PbSnLi₈O₈ (space group Amm2, #38) was studied in evGW@r2SCAN, where its calculated smallest direct gap equals 4.871 eV.

Electrons in Si2ON2 (space group Cmc21) was studied in HSE06+SOC, where its Seebeck coefficient at 300 K (doping 1e+18 per cm³) equals -394 μV/K, its Seebeck coefficient at 300 K (doping 1e+19 per cm³) equals -204 μV/K and its Seebeck coefficient at 300 K (doping 1e+20 per cm³) equals -64 μV/K.

Mo₂VTaB₄ (space group Amm2, #38) was studied in DFT-r2SCAN, where its plasma frequency equals 5.27 eV, its rms Fermi velocity equals 4.90 ×10⁵ m/s, its resistivity times mean free path equals 9.41 ×10⁻¹⁶ Ω m², its lowest plasma frequency equals 4.84 eV, its highest plasma frequency equals 5.52 eV and its resistivity times mean free path along best axis equals 8.68 ×10⁻¹⁶ Ω m².

Rb2PtF6 (space group P-3m1) was studied in DFT-r2SCAN, where its highest mode slope equals 5.7 cm-1/GPa, its highest mode Gruneisen parameter equals 0.28, its least Gruneisen parameter of modes from 50 cm-1 equals 0.15 and its bulk modulus equals 29 GPa.

Within DFT-r2SCAN, Mg15ZnO16 (space group P4/mmm) (at 600 K) is found to have a lattice thermal conductivity within one 100 nm grain (a) of 8.8 W/(m K), a lattice thermal conductivity within one 100 nm grain (b) of 8.8 W/(m K) and a lattice thermal conductivity within one 100 nm grain (c) of 8.5 W/(m K).

Nb₂Ta₉ (space group C2/m, #12) was studied in PET-OMAD-S (machine-learned potential), where its lowest optical phonon at the zone centre (negative if imaginary) equals 55.80 cm⁻¹.

Gd2VO5 (space group C2/c) was studied in r2SCAN+U, where its largest atomic moment equals 6.84 μB, its magnetisation equals 0.00 T and its lead of parallel spins over the best other order equals -4 meV per magnetic atom.

Within DFT-r2SCAN, Sc4Rh7Sn6 (space group Im-3m) is found to have a mean Bader basin volume (Sc) of 11.3 Å³, a mean Bader basin volume (Rh) of 20.3 Å³ and a mean Bader basin volume (Sn) of 20.5 Å³.

A vanadium vacancy (Vac_V) in tetragonal scheelite VBiO₄ (defect formation energy minimized over growth conditions) was studied in r2SCAN with HSE06 band edges, where its formation energy with Fermi level at valence band top (charge +2) equals 2.45 eV, its formation energy with Fermi level at valence band top (charge 0) equals 5.26 eV, its formation energy with Fermi level at valence band top (charge -1) equals 6.49 eV, its formation energy with Fermi level at valence band top (charge -2) equals 8.26 eV, its formation energy with Fermi level at valence band top (charge -3) equals 9.95 eV and its formation energy with Fermi level at valence band top (charge -5) equals 12.41 eV.

Within PET-OMat-S (machine-learned potential), a sulfur atom occupying a nitrogen lattice site (S_N) in MnCN₂ (space group R3̄m, #166) (1-in-16 replacement) is found to have a substitution energy of 2.06 eV.

HgAg₂SiSeS₃ (space group Cm, #8) was studied in DFT-r2SCAN (remark: signs depend on the cell's orientation), where its Pockels coefficient (r11) equals -7.98 pm/V, its Pockels coefficient (r42) equals 6.93 pm/V, its Pockels coefficient (r13) equals -6.14 pm/V, its Pockels coefficient (r23) equals 5.56 pm/V, its Pockels coefficient (r51) equals -5.32 pm/V and its Pockels coefficient (r31) equals -2.98 pm/V.

Within DFT-HSE06, BaNiNp2S4 (space group Cmcm) is found to have a calculated gap of one spin of 1.07 eV.

Within r2SCAN+rVV10, ThTlLiCl₆ (space group P3̄1c, #163) is found to have an energy above hull of 64 meV/atom, a cohesive energy of 4.16 eV/atom, a density of 3.99 g/cm³ and a formation energy with spin-orbit coupling of -2.120 eV/atom.

Within r2SCAN with HSE06 band edges, hydrogen in an interstitial position (Hᵢ) in Cs₂I₄O₁₁ (space group P2₁/c, #14) (reservoirs: phases into which the host would decompose) is found to have a formation energy with Fermi level at valence band top (charge +1) of -1.04 eV, a formation energy with Fermi level at valence band top (charge 0) of 1.98 eV and a formation energy with Fermi level at valence band top (charge -1) of 4.42 eV.

BiAcRa₂O₆ (space group R3̄, #148) was studied in DFT-r2SCAN, where its energy above hull equals 0.0 meV/atom, its cohesive energy equals 5.08 eV/atom, its density equals 8.95 g/cm³ and its formation energy with spin-orbit coupling equals -2.459 eV/atom.

Within DFT-r2SCAN, Sc6IrGa5 (space group Cmmm) is found to have a calculated band gap with spin-orbit coupling of 0.00 eV.

Within r2SCAN+SOC, Co2RuGaC (space group P4/mmm) is found to have an orbital moments (spins along c, C) of -0.003 μB, an orbital moments (spins along a, Co) of 0.034 μB and an orbital moments (spins along a, C) of 0.001 μB.

Ti₆Sr₂O₁₃ (space group C2/m, #12) was studied in r2SCAN+U, where its calculated band gap equals 0.80 eV.

Cd₂SSe (space group P3m1, #156) was studied in DFT-PBEsol, where its volume equals 26.5 Å³ per atom.

Within DFT-r2SCAN, Nb2Ge (space group Pmmn) is found to have an energy of formation of -0.43 eV per atom.

Ni(001) on Nb2O5(100) (B-type pentoxide structure) was studied in r2SCAN+rVV10 (remark: this method failed a lab check: a work of adhesion's change between two substrates), where its work of separation equals 1.47 J/m², its work of adhesion (at most twice the metal's surface energy) equals 1.47 J/m² and its contact angle equals 120 degrees.

Within GAM, HfSi2GeO8 (space group Cmm2) is found to have a mean electronic relative permittivity of 4.037 and a long-wavelength refractive index (mean over directions) of 2.009.

Within DFT-r2SCAN, Mn₄MoSiC (space group Cmc2₁, #36) is found to have a magnetisation of 0.29 T and a spin polarisation at Fermi level of 69 %.

Within r2SCAN+rVV10, Al₃InP₃Sb (space group P3m1, #156) is found to have a hole mass (harmonic mean over directions) of 0.291 m_e.

HgCaRb₂F₆ (space group Fm3̄m, #225) was studied in rMS-RPBEl, where its hole mass (harmonic mean over directions) equals 1.824 m_e.

Within r2SCAN+rVV10, PaSr₂Na₃S₆ (space group C2/m, #12) is found to have an energy above hull of 0.0 meV/atom, a cohesive energy of 4.67 eV/atom, a density of 3.78 g/cm³ and a formation energy with spin-orbit coupling of -1.962 eV/atom.

Within r2SCAN+U, Li4Ni3Fe3Sn2O16 (space group Cm) is found to have an electrons per atom (filled shells, Sn 5p) of 0.9, a band centre from the valence band top (filled shells, Sn 5p) of -4.71 eV, an electrons per atom (filled shells, O 2p) of 5.1 and a band centre from the valence band top (filled shells, O 2p) of -3.33 eV.

Within DFT-r2SCAN, SnAu₂Mg₇ (space group I4/mmm, #139) is found to have a shear modulus of 29.2 GPa, a Young's modulus of 74.7 GPa, a Poisson ratio of 0.28, a density of 5.22 g/cm³, a hydrostatic bulk modulus of 56.5 GPa and a universal anisotropy index of 0.21.

Within DFT-r2SCAN, Al₂Pd₂Ba (space group I4/mmm, #139) is found to have an electrons per atom (filled shells, Ba 5p) of 6.0, a band centre from the Fermi level (filled shells, Ba 5p) of -13.47 eV, an electrons per atom (filled shells, Pd 4d) of 9.4, a band centre from the Fermi level (filled shells, Pd 4d) of -3.54 eV, an electrons per atom (filled shells, Al 3p) of 2.1 and a band centre from the Fermi level (filled shells, Al 3p) of -3.19 eV.

Within DFT-r2SCAN, SnVZr (space group I4/mmm, #139) is found to have a states at Fermi level with spin-orbit coupling of 0.37 per eV per atom.

InYOSe₂ (space group P4/nmm, #129) was studied in DFT-PBEsol, where its lowest optical phonon at the zone centre (negative if imaginary) equals 25.23 cm⁻¹.

Within r2SCAN+rVV10 shifted to the HSE06 gap, (H3O)2SnCl6·8H2O (space group P21/c) is found to have a refractive index at 589 nm (along b) of 1.62, a refractive index at 589 nm (nearly perpendicular to the bc plane) of 1.62 and a refractive index at 589 nm (at 4° from c) of 1.63.